We ran a calculation of the electrons' pair interaction (RPA screening on LDA's bands, with Morel-Anderson retardation) on Nb₂Ni₅ [No. 72] and found that its renormalised Coulomb pseudopotential (phonon energy 25 meV) is 0.13.